DFT results

| Compound | Symmetry | Functional | C_abs/V of a small sphere in water (400–700 nm) [μm²/μm³] | C_abs/V of a small sphere in water (700–1350 nm) [μm²/μm³] |
|---|---|---|---|---|
| Ca3Ag2Ga9 | No. 71 | r2SCAN meta-GGA | 11 | 4.1 |